Crystal	Symmetry	System	Functional	Remark	c-axis resistivity–mean free path product [10⁻¹⁶ Ω m²]
intermetallic Nb2Ag	P4/nmm, #129	-	r²SCAN	-	13.39
D1a WNi4	-	-	GGA-PBEsol	-	8.765
LaHfPd2	P4/mmm	-	GGA-PBEsol	-	13.05
intermetallic AgLa2Y	I-4m2, #119	-	GGA-PBEsol	-	14.94
Ta3TiN2 (tantalum titanium nitride)	P3m1, #156	-	r²SCAN	-	8.406
intermetallic Ti2PtLiIn2	P-6m2, #187	at the lattice parameters of Ti2PtPdIn2	GGA-PBEsol	-	5.642
intermetallic TiNbCu2	P4/mmm, #123	at the lattice parameters of TiNbZn2	r²SCAN	doubtful	10.62
intermetallic Y2ZrAg3	P-3m1, #164	-	r²SCAN	-	14.53
LaRu2GeAs	I4mm	-	r²SCAN	-	10.06